Simulation summary

formula, space group, case, theory, result
HfZrO₄, P4̄m2, holes, r2SCAN + SOC, "Seebeck coefficient (1e+18 cm⁻³ doping, 600 K) 867 μV/K; Seebeck coefficient (1e+19 cm⁻³ doping, 600 K) 668 μV/K; Seebeck coefficient (1e+20 cm⁻³ doping, 600 K) 470 μV/K; Seebeck coefficient (1e+21 cm⁻³ doping, 600 K) 275 μV/K"
TaTiWMo, F-43m, -, WC, density of states within about 0.2 eV of the Fermi energy 1.202 states/eV per atom; mean Fermi speed 5.114 10⁵ m/s